DFT results

ZrTiCr2Ge2 [Pmn21]; r²SCAN; unit cell volume: 195.2 Å³; number of atoms in the cell: 12
Al1 Fe1 In2 O6 [P-6m2]; HSE06; unit cell volume: 112.9 Å³; number of formula units Z: 1
barium stannate [R-3]; PBEsol; unit cell volume (hexagonal axes): 479.8 Å³; number of atoms in the cell: 30
S16 Sr1 Zn15 [Pc]; r2SCANh; unit cell volume: 1295 Å³; number of formula units Z: 2; volume per atom: 20.23 Å³
Hf3 K4 N16 Ti9 [Pm]; r²SCAN; unit cell volume (32 atoms): 376.0 Å³
Mg3 Pt4 Ti1 [Pmma]; r²SCAN; unit cell volume: 248.2 Å³; number of formula units Z: 2
magnesium germanium nitride [R-3m]; revTPSS; unit cell volume (hexagonal axes): 164.9 Å³; number of atoms in the cell: 12
Si4 Sn1 [C2/m]; r²SCAN; unit cell volume: 453.0 Å³; number of formula units Z: 4; volume per atom: 22.65 Å³
tetradymite-type Sb2Te2Se [R-3m]; HSE06+D3; unit cell volume (hexagonal axes, 15 atoms): 443.4 Å³
Au1 Nb1 Ti1 [P4/nmm]; SCAN+rVV10; unit cell volume (Z = 2): 101.2 Å³
InGaMgSe4 [R3m]; SevenNet-l3i5 (machine-learned potential); unit cell volume (hexagonal axes, 21 atoms): 581.1 Å³
antimony selenobromide [Pnma]; HSEsol; unit cell volume (12 atoms): 344.9 Å³
vanadium(III) oxyfluoride [Pmn21]; r2SCAN+U; unit cell volume (6 atoms): 65.88 Å³
Ba2 Bi1 Sn2 [Immm]; r²SCAN; unit cell volume (10 atoms): 374.5 Å³; volume per atom: 37.45 Å³
Al1 Ga1 In6 Te8 [Amm2]; PET-MAD-S 1.6 (machine-learned potential); unit cell volume: 1049 Å³; number of formula units Z: 2; volume per atom: 32.77 Å³
Ti1 V1 W2 [F-43m]; PET-OMAD-S (machine-learned potential); unit cell volume (16 atoms): 240.0 Å³